Calculated properties

| Crystal | Space group | System | Theory | Result |
|---|---|---|---|---|
| Na<sub>2</sub>MnSO<sub>4</sub>F<sub>2</sub> | #15 | element: Na | r2SCAN | avg. E<sub>bind</sub> of Na in the lattice 3.91 eV/atom; average voltage for complete sodium deintercalation 3.91 V; volume expansion on Na insertion, relative to the empty host 7.9 %; decomposition energy after full sodium extraction (negative if stable) 24 meV/atom; theoretical gravimetric energy density (Na-ion cathode) 892 Wh/kg |
| FeNa<sub>4</sub>O<sub>5</sub> | #2 | element: Na | r2SCAN+U | avg. E<sub>bind</sub> of Na in the lattice 3.13 eV/atom; average voltage for complete sodium deintercalation 3.13 V; volume expansion on Na insertion, relative to the empty host 61.0 %; decomposition energy after full sodium extraction (negative if stable) 396 meV/atom |